At the r2SCAN level, trigonal Al2BP3 in P3m1 shows a conventional cell volume of 105.4 Å³, a number of atoms in the cell of 6 and a volume per atom of 17.57 Å³.